Calculated properties

crystal, space group, theory, remark, result
Na2LiCu3Cl6, "P31m, #157", DFT-PBE, -, volume of the conventional unit cell (Z = 1) 275.0 Å³; volume per atom 22.91 Å³
Ni2MnAl, Fm-3m, DFT-PBE, -, unit cell volume (16 atoms) 194.2 Å³
In3AsSe6, "P-1, #2", r²SCAN+rVV10, -, unit cell volume (Z = 2) 545.6 Å³
In4N3P, "Cm, #8", DFT-PBEsol, -, unit cell volume 561.7 Å³; number of formula units Z 4
LiRa2ReO6, "Fm-3m, #225", DFT (r2SCAN), -, unit cell volume 569.6 Å³; number of formula units Z 4
InGa4AlAs6, "P3m1, #156", MACE-MPA-0 (machine-learned potential), -, unit cell volume (12 atoms) 295.6 Å³; volume per atom 24.64 Å³
C18H12Br2S4, "P21/c, #14", r²SCAN+rVV10, -, conventional cell volume (Z = 2) 894.2 Å³
stannite Cu2ZnSiS4, I-42m, vdW-DF2, -, unit-cell volume (16 atoms) 318.5 Å³
Bi2Ta3Nb3S12, P321, hybrid DFT (HSE06), -, cell volume V 409.8 Å³; number of formula units Z 1; volume per atom 20.49 Å³
LiBaB3S6, Cc, DFT (r2SCAN), -, unit cell volume (44 atoms) 990.9 Å³
Ni3W, "Pm-3m, #221", MACE-MPA-0 (machine-learned potential), -, unit cell volume (4 atoms) 47.97 Å³; volume per atom 11.99 Å³
Ir, -, OFR2, -, unit cell volume (4 atoms) 56.36 Å³; volume per atom 14.09 Å³
IrCo2Ni, "P4/mmm, #123", DFT (r2SCAN), doubtful, unit cell volume (4 atoms) 47.97 Å³; volume per atom 11.99 Å³
Ti2Ir2Au2Al, "Immm, #71", DFT (r2SCAN), -, volume of the conventional unit cell 214.6 Å³; number of atoms in the cell 14
ZnLiAl, "P4mm, #99", DFT (LDA), -, volume of the unit cell 48.01 Å³; number of formula units Z 1; volume per atom 16.00 Å³
YPtIn, "P-62m, #189", WC, -, conventional cell volume 191.8 Å³; number of atoms in the cell 9
SiSn, "P63mc, #186", hybrid DFT (HSE06), -, volume of the unit cell 325.1 Å³; number of atoms in the cell 12
Li2CuClBr2, "P3m1, #156", DFT-PBE, -, volume of the conventional unit cell 119.9 Å³; number of atoms in the cell 6
Al3GaN4, "Cm, #8", DFT-PBE, -, volume of the unit cell 174.8 Å³; number of formula units Z 2
Zr19O4N17, R3m, DFT (r2SCAN), -, unit cell volume (hexagonal axes) 1476 Å³; number of formula units Z 3
Ge3HfO8, "C2/m, #12", DFT (r2SCAN), -, conventional cell volume (Z = 2) 242.2 Å³
Sc2TaNbN4O2, "Pm, #6", hybrid DFT (HSE06), -, volume of the conventional unit cell (10 atoms) 120.2 Å³; volume per atom 12.02 Å³
ScAl5N6, "R32, #155", PET-OMAD-S+D3(BJ) (machine-learned potential), -, cell volume V (hexagonal axes) 365.3 Å³; number of atoms in the cell 36; volume per atom 10.15 Å³
HfZrN2, "P63/mmc, #194", DFT (LDA), -, unit cell volume 91.00 Å³; number of atoms in the cell 8
Rb2RuNbO6, "R-3, #148", DFT (r2SCAN), -, "cell volume V (hexagonal axes, Z = 6) 962.4 Å³; volume per atom 16.04 Å³"
ZrSbAs, P2/m, DFT (r2SCAN), -, volume of the conventional unit cell (Z = 24) 1793 Å³
SMoO6, "P4212, #90", DFT (LDA), -, volume of the conventional unit cell 197.8 Å³; number of formula units Z 2
Hf3Cu, "P4/mmm, #123", hybrid DFT (HSE06), -, conventional cell volume 79.66 Å³; number of formula units Z 1
kesterite-type Cu2ZnGeS4, -, DFT-PBEsol, -, cell volume V (Z = 2) 290.8 Å³
SrCaIr2Fe2Sn4, "C222, #21", PET-OMat-S (machine-learned potential), not the ground state, unit cell volume 444.1 Å³; number of formula units Z 2
Zr3TaAu8, "Immm, #71", SevenNet-0 (machine-learned potential), -, unit cell volume 451.9 Å³; number of formula units Z 2
CsInBr3, "Fm-3m, #225", DFT (r2SCAN), -, volume of the conventional unit cell (40 atoms) 1529 Å³